First-principles data

We ran DFT-r2SCAN on CoPt3Ni4 (space group Imm2) and found that its unit-cell volume (16 atoms) is 201.1 Å³ and its volume per atom is 12.57 Å³. When NaH (space group Fm-3m) is calculated with DFT-PBE, the unit-cell volume is 112.7 Å³ and the number of formula units Z is 4. When SnInNb (space group Fddd, #70) is calculated with DFT-r2SCAN, the unit-cell volume (Z = 16) is 1112 Å³ and the volume per atom is 23.16 Å³. We ran DFT-r2SCAN on Ge5C (space group P3m1) and found that its unit-cell volume (6 atoms) is 115.3 Å³. We ran DFT-r2SCAN on LaZrSi (space group P4/nmm) and found that its unit-cell volume (Z = 2) is 152.0 Å³. When MgCdTe2 (space group P4/mmm) is calculated with DFT-PBEsol, the unit-cell volume is 105.5 Å³ and the number of formula units Z is 1. When Sr2C2S (space group R-3m, #166) is calculated with r²SCAN+rVV10, the unit-cell volume (hexagonal axes) is 341.6 Å³ and the number of atoms in the cell is 15. We ran DFT-PBEsol on Al4CuRu (space group I422, #97) and found that its unit-cell volume is 180.6 Å³ and its number of atoms in the cell is 12. When Ir6Y17TlO36 (space group P1, #1) is calculated with DFT-r2SCAN, the unit-cell volume (Z = 1) is 825.0 Å³. When InSc2Lu2N5 (space group R3m, #160) is calculated with DFT-r2SCAN, the unit-cell volume (hexagonal axes) is 371.9 Å³ and the number of formula units Z is 3. When Au2CuKS2 (space group C2/m, #12) is calculated with DFT-r2SCAN, the unit-cell volume is 614.6 Å³ and the number of formula units Z is 4. When AlHf2B6 (space group P6/mmm, #191) is calculated with DFT-PBEsol, the unit-cell volume (Z = 1) is 83.84 Å³ and the volume per atom is 9.316 Å³. We ran DFT-HSE06 on Rb2O2 (space group Immm, #71) and found that its unit-cell volume (8 atoms) is 179.8 Å³. We ran DFT-r2SCAN on Al5Ag2Ta (space group I4/mmm, #139) and found that its unit-cell volume (16 atoms) is 260.2 Å³. We ran r²SCAN+rVV10 on CaLiAs (space group Pnma, #62) and found that its unit-cell volume is 242.6 Å³ and its number of formula units Z is 4. We ran DFT-PBEsol on TaW3 (space group Cmcm) and found that its unit-cell volume is 257.3 Å³, its number of atoms in the cell is 16 and its volume per atom is 16.08 Å³. We ran rev-vdW-DF2 on Bi2SbTeI (space group R3m, #160) and found that its unit-cell volume (hexagonal axes) is 547.8 Å³ and its number of formula units Z is 3. We ran SevenNet-0 (machine-learned potential) on TaSiC2 (space group R3m, #160) and found that its unit-cell volume (hexagonal axes, 12 atoms) is 146.4 Å³ and its volume per atom is 12.20 Å³. When Al7Cu6Pt (space group P2/m, #10) is calculated with MS-B86bl, the unit-cell volume is 186.4 Å³ and the number of formula units Z is 1. We ran DFT-HSE06 on Ca2Sr6N4Se (space group R3m, #160) and found that its unit-cell volume (hexagonal axes, Z = 3) is 1042 Å³. We ran DFT-r2SCAN on TaNaH4 (space group P4/mmm, #123) and found that its unit-cell volume (6 atoms) is 52.92 Å³ and its volume per atom is 8.820 Å³. We ran DFT-PBEsol on HfTa3Zr4 (space group Cmmm) and found that its unit-cell volume is 322.6 Å³, its number of formula units Z is 2 and its volume per atom is 20.16 Å³. We ran r²SCAN+rVV10 on ScAg3GaBi3 (space group R3m) and found that its unit-cell volume (hexagonal axes, 24 atoms) is 608.4 Å³. When GaNiO3 (space group P-1, #2) is calculated with r²SCAN+U, the unit-cell volume (10 atoms) is 101.3 Å³ and the volume per atom is 10.13 Å³. We ran r²SCAN+rVV10 on Ga7AgSe8 (space group P-3m1, #164) and found that its unit-cell volume is 793.0 Å³ and its number of formula units Z is 2. When InNiPt2 (space group I4/mmm, #139) is calculated with DFT-r2SCAN, the unit-cell volume (Z = 2) is 122.1 Å³. We ran DFT-r2SCAN on AgZn2Al (space group R-3m) and found that its unit-cell volume (hexagonal axes) is 185.9 Å³ and its number of atoms in the cell is 12. When BiSbF (space group P21/c, #14) is calculated with r²SCAN+rVV10, the unit-cell volume is 900.0 Å³ and the number of formula units Z is 12. When Al7CoTi4 (space group Imm2, #44) is calculated with DFT-PBE, the unit-cell volume is 368.7 Å³ and the number of formula units Z is 2. We ran RPBE on Pb2SeTe (space group P3m1, #156) and found that its unit-cell volume (4 atoms) is 172.3 Å³ and its volume per atom is 43.09 Å³. When IrNi8 (space group I4/mmm) is calculated with DFT-HSE06, the unit-cell volume is 211.0 Å³ and the number of atoms in the cell is 18. We ran PBE+D3 on Cd2SeTe (space group P3m1, #156) and found that its unit-cell volume is 126.6 Å³ and its number of formula units Z is 1.